Simulation summary

compound; space group; system; theory; remark; result
Eu2H5; I4_1/amd, No. 141; -; r2SCAN; -; "spontaneous magnetization 1.87 T; spin polarization P at the Fermi energy 100 %"
CdOHF; P-3m1, No. 164; -; G0W0@r2SCAN; -; one-shot GW band gap 4.91 eV
Al2CaO4; P2_1, No. 4; -; r2SCAN+rVV10; -; "modulus of rigidity 50 GPa; Young's modulus of elasticity 125 GPa"
amorphous Ge44Ag21Te35; -; -; r2SCAN+rVV10; a learned potential made the glass; "specific heat capacity in the harmonic approximation at 500 K 0.248 J/g·K; specific heat capacity in the harmonic approximation at 600 K 0.249 J/g·K"
ZnAgMg2Ba; I4mm, No. 107; -; r2SCAN; -; "Ba-site Vzz 1.13 ×10²¹ V/m²; (Vxx − Vyy)/Vzz at the Ba site 0.00; unsigned quadrupole coupling constant (QCC) of Ba 6.46 MHz; highest Ba NQR frequency 3.23 MHz; Mg-site Vzz -0.14 ×10²¹ V/m²; (Vxx − Vyy)/Vzz at the Mg site 0.57"
IrYCa2O6; P2_1/c, No. 14; -; r2SCAN; -; "DOS at the Fermi level (SOC included) 0.21 per eV per atom; atomisation energy per atom including spin-orbit effects 5.78 eV/atom"
B2AsP; Cmmm, No. 65; H_i defect; r2SCAN, against HSE06's band edges; -; "donor energy level below the bottom of the conduction band 0.81 eV; acceptor level position above Ev 0.78 eV; depth ΔE of the deepest defect level from the closer of Ec and Ev 0.39 eV; E_f(H_i⁺, EF = E_VBM) 2.05 eV"
orthorhombic KO (010) on a cubic GeTe (100) substrate; -; -; r2SCAN+rVV10; -; "work per unit area to separate the interface into two free surfaces 0.369 J/m2; minimum distance across the interface d_min 3.22 angstrom; interface dipole -1.42 eV"
Ba3BiN; P63/mmc; -; r2SCAN and r2SCAN+rVV10; -; "ion-clamped dielectric constant 9.73; ε0 − ε∞ 22.2; index of refraction (n) 3.12; n_max − n_min 0.107; normal-incidence reflectance below the band gap 0.265; high-frequency polarizability α∞ 29.8 Å³ per formula unit"
Ru3Be17; Im-3; -; r2SCAN; -; bulk modulus B0 158 GPa
Pm-3m FeNi3(100) on P42/nmc HfO2(001); -; -; r2SCAN+rVV10 with HSE06 band edges; this method failed a lab check: a barrier's change between two metals on one substrate; "n-SBH 1.70 eV; p-SBH 4.61 eV"
Ir12CoMn3; P4/mmm, No. 123; -; r2SCAN; -; "first-neighbor distance r(Co–Ir) 2.67 angstrom; nearest-neighbour Ir–Ir distance 2.67 angstrom; first-neighbor distance r(Mn–Ir) 2.69 angstrom"
GaSb–a-Si0.8Ta0.2O2.1 interface; -; -; r2SCAN; "a learned potential made the glass; this method failed its lab check"; "insulator density 3.264 g/cm³; high-frequency dielectric constant of the insulator 2.460"
CaSi2O5; P-1; interstitial Si; r2SCAN with HSE06 band edges; -; "zero-phonon transition energy for electron capture by the q = +3 defect 3.71 eV; E_rel (e⁻ capture at q = +3) 1.87 eV; average phonon energy ⟨ħω⟩ for electron trapping at a defect of charge +3 67 meV; S (Huang–Rhys, lower bound) for e⁻ capture at q = +3 28.0; classical NMP barrier (e⁻ capture, initial charge state +3) 0.45 eV; PL peak position for radiative electron capture by the +3 charge state 1.84 eV"
AgScBaS2Te; Cmcm, No. 63; -; r2SCAN; -; ΔEf -1.56 eV/atom
Cd2RuHf3; P4/mmm, No. 123; -; HSE06; -; D(E) averaged from about 0.2 eV below to about 0.2 eV above EF 0.421 states/eV per atom